Computed values

Within r2SCAN, rhombohedral CaPd₂Pt (#166) is found to have a resistivity times mean free path along worst axis of 22.2 ×10⁻¹⁶ Ω m².
Within r2SCAN, Ti8CrGe2 (Immm) is found to have a resistivity times mean free path along worst axis of 45.5 ×10⁻¹⁶ Ω m².
tetragonal Au₆AlBi (#123) was studied in r2SCAN, where its resistivity times mean free path along worst axis equals 17.4 ×10⁻¹⁶ Ω m².
monoclinic Sr₆CrRu₂O₁₂ (#12) was studied in r2SCAN+U, where its resistivity times mean free path along worst axis equals 217 ×10⁻¹⁶ Ω m² and its spin polarisation of current equals -100 %.